P6/mmm YB2(10-10) on P-3m1 AgScSe2(10-10) | r2SCAN+rVV10 | shortest film–substrate distance 1.99 angstrom | interface dipole potential step ΔV -0.99 eV
R-3m CuRhO2(10-14) on F-43m AlP(110) | r2SCAN+rVV10 | shortest film–substrate distance 1.74 angstrom